First-principles data

Task: estimate the r²SCAN+rVV10 result for LiHSO4 [P21/c].
Answer: ΔE_hull 0.0 meV atom⁻¹, cohesive energy of the solid 4.30 eV per atom and volumetric mass density 2.28 g/cc
When it is measured, the density is 2.123 g/cm³ (given as specific gravity).